Simulation summary

Calculations on tetragonal NaAcCr2O8 [I-4m2] with r2SCAN shifted to the HSE06 gap yield a refractive index at long wavelengths of 2.00, an electronic permittivity of 4.01, a refractive index at 589 nm of 2.08, a birefringence at long wavelengths of 0.112, a birefringence at 589 nm of 0.124 and a Abbe number of 17.

Calculations on triclinic C12H12N4O3 [P-1] with r2SCAN+rVV10 shifted to the HSE06 gap yield a refractive index at long wavelengths of 1.89, an electronic permittivity of 3.58, a refractive index at 589 nm of 2.00, a birefringence at long wavelengths of 0.661, a birefringence at 589 nm of 0.842 and a Abbe number of 8.8.

Calculations on tetragonal Rb3VCl7 [P4/mbm] with r2SCAN+U+rVV10 shifted to the HSE06 gap yield a refractive index at long wavelengths of 1.85, an electronic permittivity of 3.41, a refractive index at 589 nm of 2.01, a birefringence at long wavelengths of 0.031, a birefringence at 589 nm of 0.057 and an onset of direct absorption at 1 per μm of 2.30 eV.

As measured, AgSbS2 (miargyrite, C2/c) has a size of the birefringence of 0.45 (at 589 nm). With r2SCAN shifted to the HSE06 gap, we obtain for monoclinic AgSbS2 [P2/c] a refractive index at long wavelengths of 3.44, an electronic permittivity of 11.8, a refractive index at 589 nm of 3.98, a birefringence at long wavelengths of 0.555, a birefringence at 589 nm of 1.068 and an onset of direct absorption at 1 per μm of 1.35 eV.

Calculations on BaNiP2O7 [P-1] with r2SCAN+U shifted to the HSE06 gap yield a refractive index at long wavelengths of 1.68, an electronic permittivity of 2.84, a refractive index at 589 nm of 1.70, a birefringence at long wavelengths of 0.028, a birefringence at 589 nm of 0.029 and a Abbe number of 65.

Calculations on monoclinic Na2Cu(NO3)4 [P21/c] with r2SCAN shifted to the HSE06 gap yield a refractive index at long wavelengths of 1.59, an electronic permittivity of 2.53, a refractive index at 589 nm of 1.61, a birefringence at long wavelengths of 0.071, a birefringence at 589 nm of 0.075 and a Abbe number of 36.

With r2SCAN+rVV10 shifted to the HSE06 gap, we obtain for triclinic AgSbH2F8 [P-1] a refractive index at long wavelengths of 1.46, an electronic permittivity of 2.14, a refractive index at 589 nm of 1.47, a birefringence at long wavelengths of 0.037, a birefringence at 589 nm of 0.038 and a Abbe number of 78.

Calculations on monoclinic Li3LaBi2S6 [C2/m] with r2SCAN shifted to the HSE06 gap yield a refractive index at long wavelengths of 2.76, an electronic permittivity of 7.64, a refractive index at 589 nm of 3.02, a birefringence at long wavelengths of 0.131, a birefringence at 589 nm of 0.175 and a Abbe number of 8.5.

Calculations on monoclinic TiTeSe4 [C2/m] with r2SCAN+rVV10 shifted to the HSE06 gap yield a refractive index at long wavelengths of 4.53, an electronic permittivity of 20.5, a refractive index at 589 nm of 2.56, a birefringence at long wavelengths of 2.222, a birefringence at 589 nm of 1.685 and an onset of direct absorption at 1 per μm of 0.85 eV.

With r2SCAN+U shifted to the HSE06 gap, we obtain for monoclinic AgMn(PO4)2 [C2/m] a refractive index at long wavelengths of 2.17, an electronic permittivity of 4.71, a refractive index at 589 nm of 2.51, a birefringence at long wavelengths of 0.277, a birefringence at 589 nm of 0.591 and an onset of direct absorption at 1 per μm of 2.13 eV.

Calculations on low-temperature NaTiSi2O6 pyroxene with r2SCAN+U shifted to the HSE06 gap yield a refractive index at long wavelengths of 1.71, an electronic permittivity of 2.94, a refractive index at 589 nm of 1.74, a birefringence at long wavelengths of 0.038, a birefringence at 589 nm of 0.042 and a Abbe number of 42.

Calculations on monoclinic Cs2Rb2PtO4 [C2/m] with r2SCAN shifted to the HSE06 gap yield a refractive index at long wavelengths of 2.03, an electronic permittivity of 4.13, a refractive index at 589 nm of 2.05, a birefringence at long wavelengths of 0.372, a birefringence at 589 nm of 0.589 and an onset of direct absorption at 1 per μm of 1.48 eV.

With r2SCAN shifted to the HSE06 gap, we obtain for Li4Y3BiS8 [R-3m] a refractive index at long wavelengths of 2.46, an electronic permittivity of 6.03, a refractive index at 589 nm of 2.60, a birefringence at long wavelengths of 0.106, a birefringence at 589 nm of 0.132 and a Abbe number of 13.

Calculations on trigonal HgAlTeI [P3m1] with r2SCAN shifted to the HSE06 gap with spin–orbit coupling yield a refractive index at long wavelengths of 2.48, an electronic permittivity of 6.13, a refractive index at 589 nm of 2.73, a birefringence at long wavelengths of 0.105, a birefringence at 589 nm of 0.131 and an onset of direct absorption at 1 per μm of 2.57 eV.

Calculations on monoclinic Li3InF6 [P21/c] with r2SCAN shifted to the HSE06 gap yield a refractive index at long wavelengths of 1.44, an electronic permittivity of 2.07, a refractive index at 589 nm of 1.45, a birefringence at long wavelengths of 0.007, a birefringence at 589 nm of 0.007 and a Abbe number of 91.

Calculations on CdBe4Te5 [I-4m2] with r2SCAN+rVV10 shifted to the HSE06 gap yield a refractive index at long wavelengths of 2.64, an electronic permittivity of 7.00, a refractive index at 589 nm of 2.83, a birefringence at long wavelengths of 0.049, a birefringence at 589 nm of 0.053 and an onset of direct absorption at 1 per μm of 3.23 eV.

Calculations on orthorhombic Ba5Nb2O10 [Cmc21] with r2SCAN shifted to the HSE06 gap yield a refractive index at long wavelengths of 2.00, an electronic permittivity of 4.01, a refractive index at 589 nm of 2.05, a birefringence at long wavelengths of 0.021, a birefringence at 589 nm of 0.023 and a Abbe number of 31.

Calculations on monoclinic ThTeO5 [C2/c] with r2SCAN shifted to the HSE06 gap yield a refractive index at long wavelengths of 1.91, an electronic permittivity of 3.65, a refractive index at 589 nm of 1.94, a birefringence at long wavelengths of 0.082, a birefringence at 589 nm of 0.091 and a Abbe number of 39.

With r2SCAN+rVV10 shifted to the HSE06 gap, we obtain for cubic Fr2NaTbBr6 [Fm-3m] (remark: 4f levels left out) a refractive index at long wavelengths of 1.78, an electronic permittivity of 3.17, a refractive index at 589 nm of 1.81, a Abbe number of 33, an onset of direct absorption at 1 per μm of 5.67 eV and a theoretical onset above band gap of 0.16 eV.

With r2SCAN+U shifted to the HSE06 gap, we obtain for KLi3Fe(C2O4)3 [C2/c] a refractive index at long wavelengths of 1.60, an electronic permittivity of 2.54, a refractive index at 589 nm of 1.62, a birefringence at long wavelengths of 0.124, a birefringence at 589 nm of 0.140 and a Abbe number of 32.

Calculations on triclinic Li3Sc2VO6 [P-1] with r2SCAN+U shifted to the HSE06 gap yield a refractive index at long wavelengths of 1.94, an electronic permittivity of 3.77, a refractive index at 589 nm of 1.98, a birefringence at long wavelengths of 0.149, a birefringence at 589 nm of 0.163 and a Abbe number of 36.

With r2SCAN shifted to the HSE06 gap, we obtain for Rb3PtH5 [P4/mbm] a refractive index at long wavelengths of 1.77, an electronic permittivity of 3.15, a refractive index at 589 nm of 1.83, a birefringence at long wavelengths of 0.017, a birefringence at 589 nm of 0.011 and a Abbe number of 19.

With r2SCAN+rVV10 shifted to the HSE06 gap, we obtain for CsAgBaCl4 [P21/m] a refractive index at long wavelengths of 1.73, an electronic permittivity of 3.00, a refractive index at 589 nm of 1.76, a birefringence at long wavelengths of 0.046, a birefringence at 589 nm of 0.050 and a Abbe number of 41.

Calculations on rhombohedral Sr2PAt [R-3m] with r2SCAN+rVV10 shifted to the HSE06 gap yield a refractive index at long wavelengths of 2.36, an electronic permittivity of 5.55, a refractive index at 589 nm of 2.61, a birefringence at long wavelengths of 0.014, a birefringence at 589 nm of 0.027 and an onset of direct absorption at 1 per μm of 2.45 eV.